Simulation summary

r²SCAN gives cesium magnesium fluoride (Pm3̄m) a strongest IR peak position of 267 1/cm, a maximum IR mode intensity of 1161 km/mol, a total IR intensity of 1270 km/mol and a highest infrared-active longitudinal optical mode frequency of 436 1/cm. r2SCAN+rVV10 and HSE06 gives C₁₀H₁₀CuN₆O₆ (P1̄) a strongest IR peak position of 1510 1/cm, a maximum IR mode intensity of 1886 km/mol, a total IR intensity of 6911 km/mol and a highest infrared-active longitudinal optical mode frequency of 3246 1/cm. r2SCAN+U and HSE06 gives samarium nickel manganese oxide (Sm₂NiMnO₆) (P2₁/c) a strongest IR peak position of 452 1/cm, a maximum IR mode intensity of 1187 km/mol, a total IR intensity of 8739 km/mol and a highest infrared-active longitudinal optical mode frequency of 689 1/cm. r2SCAN+rVV10 and r2SCAN gives defect chalcopyrite zinc indium selenide a strongest IR peak position of 201 1/cm, a maximum IR mode intensity of 486 km/mol, a total IR intensity of 1207 km/mol and a highest infrared-active longitudinal optical mode frequency of 239 1/cm.